Simulation summary

[r2SCAN+rVV10] film of cubic GaN(111)A on wurtz-stannite AgCd₂GaS₄(110): ideal work of separation = 1.69 J/m2, smallest cross-interface atomic separation = 2.22 angstrom, interfacial dipole = -1.17 eV
[r2SCAN+rVV10] film of tetragonal MnGa(110) on cubic BeS(110) (remark: this method failed a lab check: work of separation): ideal work of separation = 0.52 J/m2
[r2SCAN+rVV10] film of rock-salt MgO(100) on tetragonal BaHfN₂(001): ideal work of separation = 0.725 J/m2, smallest cross-interface atomic separation = 2.32 angstrom, interfacial dipole = 1.85 eV
[r2SCAN+rVV10] film of hexagonal V₂AlC(0001) on tetragonal SrAu₂O₄(110) (remark: this method failed a lab check: work of separation): ideal work of separation = 6.09 J/m2
[r2SCAN+rVV10] film of body-centered tetragonal In(101) on tetragonal Mo₂B(001): ideal work of separation = 2.84 J/m2, smallest cross-interface atomic separation = 2.84 angstrom, contact potential across the interface = -0.940 eV
[r2SCAN+rVV10] film of hexagonal WSe₂(0001) on PuBr3-type DyCl₃(021): ideal work of separation = 0.133 J/m2, smallest cross-interface atomic separation = 3.33 angstrom, interfacial dipole = 0.0299 eV
[r2SCAN+rVV10] film of cubic BAs(111)B on hexagonal WSe₂(0001): ideal work of separation = 0.286 J/m2, smallest cross-interface atomic separation = 3.66 angstrom
[r2SCAN+rVV10] film of cubic NbC(100) on body-centered tetragonal In(001), fit 2: ideal work of separation = 1.23 J/m2, smallest cross-interface atomic separation = 2.37 angstrom, contact potential across the interface = -0.127 eV
[r2SCAN+rVV10] film of cubic LaZn(110) on cubic RuAl(110): ideal work of separation = 3.29 J/m2, smallest cross-interface atomic separation = 2.60 angstrom, contact potential across the interface = -1.59 eV
[r2SCAN+rVV10] film of cubic ZnS(110) on rock-salt NaI(110): ideal work of separation = 0.334 J/m2, smallest cross-interface atomic separation = 2.69 angstrom, interfacial dipole = 1.11 eV
[r2SCAN+rVV10] Nb(110) on MgF2(101) (rutile structure) (remark: this method failed a lab check: a work of adhesion's change between two substrates): ideal work of separation = 0.85 J/m2, work of adhesion Wad (at most 2γ_metal) = 0.85 J/m2, contact angle = 131 deg
[r2SCAN+rVV10] film of delafossite PtCoO₂(0001) on cubic AgCl(111) (remark: this method failed a lab check: work of separation): ideal work of separation = 2.15 J/m2
[r2SCAN+rVV10] Im-3m Fe(100) on Ccce AuSn4(010): ideal work of separation = 2.49 J/m2, smallest cross-interface atomic separation = 2.72 angstrom, contact potential across the interface = -0.56 eV
[r2SCAN+rVV10] RuAl(110) on NbC(001) (rock salt structure): ideal work of separation = 2.99 J/m2, work of adhesion Wad (at most 2γ_metal) = 2.99 J/m2, contact angle = 83.9 deg, vertical distance across the interface = 1.62 angstrom
[r2SCAN+rVV10] film of fcc Al(100) on tetragonal BiOI(001) (remark: this method failed a lab check: work of separation): ideal work of separation = 0.265 J/m2
[r2SCAN+rVV10] film of rhombohedral Ba₂NF(101̄4) on cubic PbTiO₃(100): ideal work of separation = 3.07 J/m2, smallest cross-interface atomic separation = 1.81 angstrom, interfacial dipole = -2.36 eV